First-principles data

ordered K0.25Na0.75NbO3 (space group Im-3m) by SevenNet-l3i5+D3(BJ) (machine-learned potential) → volume 12.8 Å³ per atom
PbBa4S5 (space group I4) by r²SCAN+rVV10 → energy above hull 4 meV/atom, cohesive energy 4.83 eV/atom, density 4.83 g/cm³, formation energy with spin-orbit coupling -2.067 eV/atom
LN-type SnZnO3 by PET-MAD-S 1.6 (machine-learned potential) → elastic constant C44 77.04 GPa, Poisson's ratio (Hill average) 0.307, longitudinal speed of sound in a polycrystal 6.622 km/s, transverse speed of sound in a polycrystal 3.495 km/s, elastic Debye temperature 519.0 K
B3N2As (space group I-4m2), -3.6% strain along [001], no Poisson relaxation by GGA-PBEsol → energy relative to the unstrained cell 17.72 meV/atom, uniaxial stress, positive in tension -19.42 GPa
Pt5Sc6Ge (space group P2/m) by r²SCAN → states at the Fermi level 0.49 per eV per atom
TlAc2CoO6 (space group P4mm) by r²SCAN+U shifted to the HSE06 gap → calculated onset above band gap 0.21 eV, onset of direct absorption at 10 per μm 3.01 eV, direct absorption at 589 nm 0.00 per μm, efficiency of an ideal solar cell 0.5 μm thick by direct absorption 8.3 %
La5Si3 on Si(111) by r²SCAN → interface energy 0.145 J/m²
Bi7Fe3Ti3O21 (space group Cm) by r²SCAN+U shifted to the HSE06 gap → refractive index at 589 nm (perpendicular to the bc plane) 2.39, refractive index at 589 nm (along c) 2.45, refractive index at 589 nm (along b) 2.47
IrTi2WO8 (space group Cmm2), -0.75% [001] uniaxial strain by MGGAC → density of states within about 0.4 eV of the Fermi level 0.201 states/eV per atom
SnRh4Sr2Sb3 (space group P-4m2) by r²SCAN → resistivity times mean free path along worst axis 32.9 ×10⁻¹⁶ Ω m², spin polarisation of current 11 %
RhSrTeO6(0001) (space group P312), half a layer of Sr termination above 3 O by r²SCAN → moment within spheres of topmost atoms (Rh) 0.49 μB
HfCoSr2O6 (space group P4/mmm) by r²SCAN+U → reflectance (450 nm) 20 %, reflectance (550 nm) 26 %, reflectance (633 nm) 25 %, reflectance (650 nm) 25 %
V6ZrP4 (space group P-6m2) by r²SCAN → site moments (Zr) 0.12 μB
HgCdO2 (space group C2/m), at 300 K by r²SCAN → median speed (heat carriers along the best direction) 2.3 km/s, median lifetime (heat carriers along the best direction) 30 ps
Cs2PrSmSe4 (space group P2/m) by r²SCAN+rVV10 → electron density of states mass 1.1 m_e, effective density of conduction states at 300 K 2.8e+19 per cm³, distance to the next conduction band 0.01 eV, hole mass 0.77 m_e, hole density of states mass 1.5 m_e, effective density of valence states at 300 K 4.5e+19 per cm³
Zr3Mg4N7 (space group R3) by r²SCAN → bulk modulus 185 GPa
GaAu3Y (space group Pnma) by r²SCAN → resistivity times mean free path along worst axis 21.0 ×10⁻¹⁶ Ω m²
KPuO(AsO4) (space group C2/c) by r²SCAN+U → site moments (Pu) 3.47 μB
AlCd2AgS4 (space group I-42m), sulfur monovacancy, under the most favorable growth conditions for the defect by r²SCAN with HSE06 band edges → formation energy with Fermi level at valence band top (charge +2) 0.09 eV, formation energy with Fermi level at valence band top (charge 0) 2.17 eV, formation energy with Fermi level at valence band top (charge -1) 4.70 eV, formation energy with Fermi level at valence band top (charge -2) 7.72 eV
Al3Fe4Si (space group P4/mmm) by r²SCAN → volume 11.9 Å³ per atom
ferroelectric LiTaO3 (space group R3c), +4.5% biaxial strain in the (0001) plane by GGA-PBEsol → lowest optical phonon at the zone centre (negative if imaginary) 115.7 cm⁻¹
Sc2(SeO3)(SeO4)(TeO3) (space group P21/c) by HSE06 → calculated least direct gap 5.48 eV
Au2Th(0001) (space group P6/mmm), Th termination above 2 Au and, on the other side, 2 Au termination above Th by r²SCAN → mean surface energy 1.25 J/m², mean tensile surface stress averaged over directions 0.0 N/m
Nb2ScO6 (space group P2_1/c) by r²SCAN → magnetisation 0.10 T